{"compound": "NiPtTeO6", "space_group": "P42nm", "method": "r2SCAN+U", "cell volume V (Z = 2) [Å³]": 194.9}
{"compound": "InGa2Te2Se", "space_group": "Cm", "method": "rev-vdW-DF2", "unit cell volume (24 atoms) [Å³]": 735.4}
{"compound": "Ba2Gd2Co6B6Br", "space_group": "I4/mmm", "method": "DFT (r2SCAN)", "unit cell volume (34 atoms) [Å³]": 506.6, "volume per atom [Å³]": 14.90}
{"compound": "CaAu4ZnIn", "space_group": "I-4m2", "method": "DFT (r2SCAN)", "unit-cell volume (Z = 2) [Å³]": 271.7, "volume per atom [Å³]": 19.41}
{"compound": "GaAl2P2N", "space_group": "Imm2", "method": "DFT (r2SCAN)", "conventional cell volume [Å³]": 201.1, "number of formula units Z": 2}
{"compound": "Pb2LaNbS3O3", "space_group": "Pmm2", "method": "DFT (PBEsol)", "cell volume V [Å³]": 251.6, "number of formula units Z": 1}
{"compound": "Al3BiO6", "space_group": "R3", "method": "SCAN", "unit cell volume (hexagonal axes) [Å³]": 297.7, "number of atoms in the cell": 30, "volume per atom [Å³]": 9.924}
{"compound": "rock-salt TiC", "space_group": "Fm-3m", "method": "SCAN", "volume of the unit cell (8 atoms) [Å³]": 80.82, "volume per atom [Å³]": 10.10}
{"compound": "Sr2ZnAsN", "space_group": "P21/m", "method": "DFT (r2SCAN)", "conventional cell volume [Å³]": 226.2, "number of formula units Z": 2, "volume per atom [Å³]": 22.62}
{"compound": "VSe2Br2", "space_group": "P-1", "method": "r2SCAN+rVV10", "volume of the conventional unit cell [Å³]": 251.3, "number of atoms in the cell": 10, "volume per atom [Å³]": 25.13}
{"compound": "Cs3AcBi2Te6", "space_group": "C2/m", "method": "r2SCAN+rVV10", "volume of the conventional unit cell (Z = 2) [Å³]": 1013}
{"compound": "PdNiSn", "space_group": "P4/nmm", "method": "SevenNet-l3i5 (machine-learned potential)", "volume of the conventional unit cell (Z = 2) [Å³]": 97.91}
{"compound": "Ti2FeCo2Ga", "space_group": "Cmcm", "method": "DFT (PBE)", "cell volume [Å³]": 313.8, "number of formula units Z": 4}
{"compound": "TlReTcO8", "space_group": "P-1", "method": "r2SCAN+rVV10", "unit cell volume (22 atoms) [Å³]": 361.9, "volume per atom [Å³]": 16.45}
{"compound": "monoclinic InSe", "method": "PET-OMat-S+D3(BJ) (machine-learned potential)", "volume of the conventional unit cell (8 atoms) [Å³]": 202.5}
{"compound": "Pd", "space_group": "Fm-3m", "method": "HSE06+D3", "volume of the conventional unit cell [Å³]": 56.88, "number of atoms in the cell": 4}
{"compound": "MgCdCu2O4", "space_group": "Cmmm", "method": "DFT (PBEsol)", "unit-cell volume (16 atoms) [Å³]": 162.1}
{"compound": "Ga2NSb", "space_group": "R3m", "method": "DFT (PBEsol)", "cell volume V (hexagonal axes) [Å³]": 428.5, "number of atoms in the cell": 24}
{"compound": "Na2ZnSiSe4", "space_group": "I-42m", "method": "r2SCAN+rVV10", "volume of the conventional unit cell [Å³]": 354.9, "number of formula units Z": 2, "volume per atom [Å³]": 22.18}
{"compound": "Cs2Ge2Se5", "space_group": "C2/c", "method": "r2SCAN+rVV10", "unit cell volume [Å³]": 2500, "number of formula units Z": 8}
{"compound": "NaInSi", "space_group": "P4/nmm", "method": "WC", "unit cell volume (6 atoms) [Å³]": 147.4}
{"compound": "Mn3Co4Pd", "space_group": "P-4m2", "method": "DFT (PBEsol)", "remark": "doubtful: two programs disagree under PBEsol", "unit cell volume [Å³]": 90.95, "number of atoms in the cell": 8}
{"compound": "SrLa3Cd2", "space_group": "P4/mmm", "method": "DFT (PBEsol)", "conventional cell volume (Z = 1) [Å³]": 188.8}
{"compound": "BaSbO3", "space_group": "Fm-3m", "method": "r2SCAN+rVV10", "cell volume [Å³]": 604.8, "number of formula units Z": 8, "volume per atom [Å³]": 15.12}
{"compound": "Ba3O2S", "space_group": "P-3m1", "method": "DFT (r2SCAN)", "conventional cell volume [Å³]": 148.2, "number of formula units Z": 1}
{"compound": "CsKTe", "space_group": "P42/mmc", "method": "DFT (PBEsol)", "volume of the unit cell [Å³]": 305.5, "number of atoms in the cell": 6}
{"compound": "LaCo2SiGe", "space_group": "I4mm", "method": "DFT (PBEsol)", "remark": "doubtful: it relaxed to a cell whose proportions differ from the given one's by over 8%", "unit cell volume [Å³]": 160.5, "number of atoms in the cell": 10, "volume per atom [Å³]": 16.05}
{"compound": "Sr3Ag2Cd2P4", "space_group": "P-3m1", "method": "DFT (PBEsol)", "conventional cell volume [Å³]": 250.6, "number of atoms in the cell": 11, "volume per atom [Å³]": 22.79}
{"compound": "LiZn2InO4", "space_group": "I-42m", "method": "AM05", "cell volume (16 atoms) [Å³]": 198.4}
{"compound": "InGa3P4", "space_group": "Pm-3m", "method": "BEEF-vdW", "volume of the conventional unit cell [Å³]": 148.0, "number of formula units Z": 1}
{"compound": "Mo3TiS7Te", "space_group": "Pm", "method": "optPBE-vdW", "volume of the unit cell (Z = 1) [Å³]": 239.5, "volume per atom [Å³]": 19.96}
{"compound": "HfZrW4", "space_group": "F-43m", "method": "SevenNet-l3i5 (machine-learned potential)", "cell volume V [Å³]": 447.4, "number of formula units Z": 4}